P63/m AcBr3(10-10) on R-3m MgB9N(0001) | r2SCAN+rVV10 with HSE06 band edges | ΔEv (AcBr3 relative to MgB9N) -2.29 eV | ΔEc (AcBr3 relative to MgB9N) 0.285 eV
La(H2PO2)3 (P-1), hole carriers | HSE06 + SOC | S at carrier concentration 1e+18 cm⁻³ and T = 300 K 623 uV/K | S at carrier concentration 1e+19 cm⁻³ and T = 300 K 425 uV/K | S at carrier concentration 1e+20 cm⁻³ and T = 300 K 232 uV/K | S at carrier concentration 1e+21 cm⁻³ and T = 300 K 70 uV/K
CmCl3 (P6_3/m), at 300 kelvin | DFT (r2SCAN) | grain-interior phonon thermal conductivity parallel to a at 100 nm grain size 1.2 W/mK | single-grain lattice thermal conductivity κl (b axis, 100 nm grain) 1.2 W/mK | lattice thermal conductivity along the c axis within a single 100 nm grain 2.1 W/mK
PdAgAuSn2 (P4/nmm) | DFT (r2SCAN) | volume-specific absorption cross-section σ_abs/V of a small sphere in H₂O (400–700 nm) 13 μm²/μm³ | volume-specific absorption cross-section σ_abs/V of a small sphere in H₂O (700–1350 nm) 2.9 μm²/μm³
Cu3GeO5 (P-1) | hybrid DFT (HSE06) | ΔHf -1.0 eV/atom
CsBaYWO6 (F-43m), (100) surface | DFT (r2SCAN) | surface energy σ 0.9 J m-2
NbFeP2 (Pnma) | DFT (r2SCAN) | shear modulus of elasticity 108 GPa | E 264 GPa | negative ratio of transverse to axial strain 0.23 | crystallographic density Dx 6.27 g/cm³ | bulk modulus B 159 GPa | elastic anisotropy (universal index) 0.32
Tb(SO4)F·H2O (P2_1/c) | DFT (r2SCAN) | effective mass of holes at 2° to the a-axis 5.3 m0 | hole mass along the b-axis 8.6 m0 | hole mass 2° off the ab-plane normal 21 m0
TiNiP (Pnma) | DFT (r2SCAN) (remark: metallic, and in good metals electrons carry most of the heat) | electronic contribution to the thermal conductivity at 300 K (Wiedemann–Franz law) 8.5 W/mK | Pugh's ratio B/G 1.93 | vl 7.48 km s⁻¹ | transverse wave speed cT 4.14 km s⁻¹ | mean acoustic wave velocity 4.61 km s⁻¹ | T_Debye 595 K | theoretical minimum κL 1.6 W/mK
LiAgPd2F8 (Cmmm) | DFT (r2SCAN) | hole mass along the b-axis 1.5 m0 | hole mass along the a-axis 1.6 m0 | mh* along c 9.6 m0
ZnC2O4N4H6 (Pc), hole carriers | r2SCAN + SOC | (S²σ/τ)_max at T = 300 K 22 ×10¹⁰ W/(m K² s) | (S²σ/τ)_max at T = 600 K 33 ×10¹⁰ W/(m K² s) | (S²σ/τ)_max at T = 900 K 33 ×10¹⁰ W/(m K² s)
BaCu3O4 (Cmmm) | r2SCAN+D3(BJ)-ATM | maximum local spin moment 0.567 Bohr magnetons
Sr3Cu2Fe2O5S2 (I4/mmm) | r2SCAN shifted to the HSE06 gap | refractive index n (λ → ∞) 2.34 | electronic dielectric constant 5.46 | refractive index at 589 nm 2.48 | long-wavelength birefringence 0.050 | optical anisotropy Δn (589 nm) 0.059 | direct absorption edge (α = 1 μm⁻¹) 2.57 eV
monoclinic ZrO2 (P2_1/c), Ge-vacancy pair (GeZr–VZr) | DFT (r2SCAN) (remark: Ge_Zr–v_Zr(-6) may not be converged; v_Zr can rearrange into a lower defect) | binding energy Eb (positive if bound) for Ge_Zr′′ + V_Zr′′′′ → (Ge_Zr-V_Zr)′′′′′′ -0.65 eV
double perovskite La2MgTiO6 | DFT (r2SCAN) | avg. Bader charge (La) 2.15 e | avg. Bader charge (Mg) 1.75 e | avg. Bader charge (Ti) 2.32 e | avg. Bader charge (O) -1.39 e
AgCrTiS4 (I2_12_12_1) | DFT (r2SCAN) | Néel point 60 K | mean-field ordering temperature 115 K | Weiss constant θ 65 K | width of the magnon spectrum 38 meV | maximum spin-wave velocity 4.5 km s⁻¹ | lowest magnon propagation speed 2.3 km s⁻¹
ordered BeTe0.5S0.5 (I-42d), hole carriers | HSE06 + SOC | S at carrier concentration 1e+18 cm⁻³ and T = 900 K 692 uV/K | S at carrier concentration 1e+19 cm⁻³ and T = 900 K 495 uV/K | S at carrier concentration 1e+20 cm⁻³ and T = 900 K 305 uV/K | S at carrier concentration 1e+21 cm⁻³ and T = 900 K 147 uV/K
Sr2AuGa3Al4 (P-4m2) | DFT (r2SCAN) | spectral reflectance R(λ) at 450 nm 59 % | spectral reflectance R(λ) at 550 nm 58 % | spectral reflectance R(λ) at 633 nm 55 % | spectral reflectance R(λ) at 650 nm 53 %
BaC4O4 (I4/mcm) | hybrid DFT (HSE06) | calculated band gap 4.2 eV
MgVGe (P4/nmm) | DFT (r2SCAN) | volume-specific absorption cross-section σ_abs/V of a small sphere in H₂O (400–700 nm) 11 μm²/μm³ | volume-specific absorption cross-section σ_abs/V of a small sphere in H₂O (700–1350 nm) 3.9 μm²/μm³
Li2CaThCl8 (P-1) | hybrid DFT (HSE06) | calculated direct band gap 5.76 eV | calculated Eg (with SOC) 5.65 eV | calculated smallest direct gap including spin–orbit coupling (SOC) 5.75 eV
W(100)–SnSe monolayer interface | r2SCAN+rVV10 with HSE06 band edges (remark: the sheet didn't stay whole; this method failed a lab check: a barrier's change between two contacts, against spectra) | n-type Schottky barrier 0.779 eV | p-type Schottky barrier 0.767 eV
C4H8O8V (Aea2) | r2SCAN+U+rVV10 shifted to the HSE06 gap | direct absorption edge (α = 1 μm⁻¹) 4.47 eV | calculated blueshift of the absorption onset from the bandgap 0.04 eV | direct absorption edge (α = 10 μm⁻¹) 6.08 eV | absorption coefficient at 589 nm from direct transitions 0.00 per μm | limiting efficiency of a 0.5-micrometre-thick solar cell based on the direct absorption spectrum 0.0 %
hexagonal Pd2Ge | DFT-PBEsol | calculated band gap 0.0 eV